Calculated properties

HSEsol gives KLiCu2Br4 in I222 a cell volume of 431.6 Å³, a number of formula units Z of 2 and a volume per atom of 26.97 Å³.
HSE06+D3(BJ) gives AsOF in Pna21 a cell volume (12 atoms) of 205.3 Å³ and a volume per atom of 17.11 Å³.
PET-OMAD-S (machine-learned potential) predicts that MgCu2GeTeSe3 in Cm has a cell volume of 376.9 Å³, a number of formula units Z of 2 and a volume per atom of 23.56 Å³.
GFN1-xTB (tight binding) predicts that WZ gallium arsenide has a cell volume (Z = 2) of 96.28 Å³ and a volume per atom of 24.07 Å³.
MACE-MPA-0 (machine-learned potential) predicts that LiVSeS2 in Cm (remark: doubtful: it relaxed to a cell whose proportions differ from the given one's by over 8%) has a cell volume (10 atoms) of 242.1 Å³.
PET-OMAD-S (machine-learned potential) gives Au2Cu3Al2 in C2/m a cell volume of 194.5 Å³ and a number of formula units Z of 2.
DFT (r2SCAN) gives NdInVN3 in P21/c a cell volume (48 atoms) of 709.4 Å³ and a volume per atom of 14.78 Å³.
SevenNet-l3i5 (machine-learned potential) gives MgAl2O4 (magnesium aluminate) in I4/mmm a cell volume of 140.7 Å³ and a number of formula units Z of 2.
r²SCAN+rVV10 gives AgPN2 in I-4m2 a cell volume (Z = 2) of 92.72 Å³ and a volume per atom of 11.59 Å³.
r²SCAN+rVV10 predicts that Ca2RuNi2 in Immm has a cell volume of 182.9 Å³, a number of formula units Z of 2 and a volume per atom of 18.29 Å³.
SevenNet-l3i5 (machine-learned potential) gives CaTiSe3 in Pm-3m a cell volume (5 atoms) of 125.6 Å³.
PET-MAD-S 1.6 (machine-learned potential) predicts that SrAg2GaGe in Imm2 has a cell volume (Z = 2) of 217.2 Å³.
DFT (r2SCAN) predicts that K3NbO(HF2)F5 in C2/c has a cell volume (52 atoms) of 831.5 Å³.
r²SCAN+rVV10 gives Na2SnBrCl3 in Imm2 a cell volume (14 atoms) of 378.4 Å³.
DFT (r2SCAN) predicts that Ca2PaN3 in Cmcm has a cell volume of 404.4 Å³ and a number of atoms in the cell of 24.
hybrid DFT (HSE06) predicts that NaMgAs in Pnma has a cell volume (Z = 4) of 260.3 Å³.
r²SCAN+U predicts that β-VTeO4 has a cell volume (Z = 4) of 325.2 Å³.
r²SCAN+D4 gives In2GaAlP4 in Cm a cell volume of 362.9 Å³ and a number of formula units Z of 2.
hybrid DFT (HSE06) gives InAl3P4 in Pmn21 a cell volume of 346.6 Å³ and a number of formula units Z of 2.
mBEEF gives K2SnHfTe4 in P2/m a cell volume of 277.4 Å³ and a number of formula units Z of 1.
DFT-PBEsol gives Hf3TiRh4Si4 in P-1 a cell volume of 362.4 Å³ and a number of formula units Z of 2.
rVV10 gives Ba2Bi2Te5 in P-3m1 a cell volume of 361.8 Å³, a number of atoms in the cell of 9 and a volume per atom of 40.20 Å³.
DFT (r2SCAN) gives FeO(OH) in Pca21 a cell volume of 132.3 Å³ and a number of formula units Z of 4.
BLYP predicts that Co3Pd in C2/m has a cell volume of 102.5 Å³, a number of atoms in the cell of 8 and a volume per atom of 12.81 Å³.
r²SCAN+rVV10 predicts that C24H34N2O10 in P-1 has a cell volume of 603.4 Å³ and a number of formula units Z of 1.
DFT (r2SCAN) gives ThNi2H2 in P6/mmm a cell volume (Z = 1) of 56.51 Å³ and a volume per atom of 11.30 Å³.
EAM (force field) gives PtCo3Al in Imm2 (remark: doubtful: it relaxed to a cell whose proportions differ from the given one's by over 8%) a cell volume (Z = 2) of 127.0 Å³.
PET-OMat-S (machine-learned potential) gives GeAlAsSe in P4/mmm a cell volume (Z = 1) of 81.49 Å³ and a volume per atom of 20.37 Å³.
r²SCAN+D3(BJ) predicts that CuBS2 in I-42d has a cell volume (16 atoms) of 221.6 Å³ and a volume per atom of 13.85 Å³.
DFT (r2SCAN) gives Cd2HgSeTe2 in Imm2 a cell volume (Z = 2) of 320.1 Å³.
SevenNet-0 (machine-learned potential) predicts that Mn3Al3SiGe2 in Fmm2 has a cell volume of 470.1 Å³ and a number of atoms in the cell of 36.
r²SCAN+rVV10 gives La3ZnO in Cmcm a cell volume of 494.8 Å³ and a number of formula units Z of 4.